Calculated properties

| formula | symmetry | method | result |
|---|---|---|---|
| Cu | - | DFT-LDA | unit cell volume 43.09 Å³; number of atoms in the cell 4 |
| defect stannite ZnGa2S4 | - | HISS+SOC | cell volume (14 atoms) 289.1 Å³ |
| Sn | I4/mmm, #139 | r2SCAN meta-GGA | unit cell volume 299.7 Å³; number of atoms in the cell 8; volume per atom 37.46 Å³ |
| Hf2CO2 | P-3m1, #164 | r2SCAN+rVV10 | volume of the unit cell (80 atoms) 920.0 Å³; volume per atom 11.50 Å³ |
| Co2Al2Si | P-3m1, #164 | r2SCAN meta-GGA | conventional cell volume (Z = 1) 63.15 Å³ |
| wolframite-type ScTaO4 | P2/c | MACE-MPA-0+D3(BJ) (machine-learned potential) | unit cell volume 141.1 Å³; number of formula units Z 2 |
| TaTi3Si4 | Pmmm | PET-OMat-S (machine-learned potential) | unit cell volume 120.3 Å³; number of formula units Z 1 |
| In2Si2O7 | C2/m, #12 | r2SCAN+rVV10 | unit cell volume 261.8 Å³; number of atoms in the cell 22 |
| CaLa4As2Te | I4/mcm, #140 | DFT (PBE) | unit cell volume (32 atoms) 930.6 Å³ |
| Al20Si4P15 | Pmma, #51 | r2SCAN meta-GGA | volume of the unit cell 1617 Å³; number of formula units Z 2 |
| Cd4SnSe5 | I-4 | HSE06 hybrid DFT | conventional cell volume (Z = 2) 614.9 Å³ |
| YNi3Mn2 | P6/mmm, #191 | r2SCAN meta-GGA | unit-cell volume 88.94 Å³; number of formula units Z 1 |
| MgMoO4 | C2/m, #12 | DFT (PBE) | volume of the unit cell (Z = 4) 474.2 Å³ |
| In4AlGa3N2As6 | Cm, #8 | r2SCAN meta-GGA | unit cell volume 699.9 Å³; number of formula units Z 2 |
| TiNbC2 | P63/mmc, #194 | DFT (PBEsol) | unit cell volume (8 atoms) 83.60 Å³ |
| Zn4SnSb | P4/mmm, #123 | MACE-MPA-0 (machine-learned potential) | volume of the unit cell (Z = 1) 134.4 Å³; volume per atom 22.39 Å³ |
| Cs3NaMnCl6 | R-3c | r2SCAN+U+rVV10 | volume of the unit cell (hexagonal axes) 2053 Å³; number of formula units Z 6 |
| Mn3Al | I4/mmm | r2SCAN meta-GGA | unit cell volume (Z = 2) 107.2 Å³ |
| Al2InGaN4 | Cm, #8 | DFT (PBE) | cell volume 194.9 Å³; number of formula units Z 2 |
| Ca4InSn2 | R-3m, #166 | r2SCAN meta-GGA | unit cell volume (hexagonal axes) 657.9 Å³; number of formula units Z 3 |
| NbRuB3 | Cmcm, #63 | r2SCAN meta-GGA | unit cell volume (20 atoms) 188.4 Å³ |
| double perovskite Ca2InOsO6 | - | r2SCAN meta-GGA | volume of the conventional unit cell (Z = 2) 244.8 Å³; volume per atom 12.24 Å³ |
| RbKFe2Si2O8 | P21, #4 | r2SCAN+U+rVV10 | unit cell volume 416.1 Å³; number of formula units Z 2 |
| HfTa3CN3 | Amm2, #38 | DFT (PBEsol) | cell volume V (Z = 2) 173.6 Å³; volume per atom 10.85 Å³ |